Q: What does r²SCAN+U give for tungsten dioxide (space group No. 225) (temperature: 300) (remark: without scattering by spins)?
A: The phonon thermal conductivity κ<sub>ph</sub> in the direction where it is highest, from the Boltzmann equation with r2SCAN+U at 300 K is 45.12 W/m-K, the κ<sub>l</sub>,avg (300 K, isotopically pure, BTE, r²SCAN+U) is 45.88 W/m-K, the r2SCAN+U phonon thermal conductivity in the a direction at 300 K from Boltzmann transport theory is 45.12 W/m-K, the r2SCAN+U phonon thermal conductivity in the b direction at 300 K from the Boltzmann transport equation is 45.12 W/m-K and the κ<sub>ph</sub> ∥ c (300 K, BTE, r2SCAN with Hubbard U) is 45.12 W/m-K.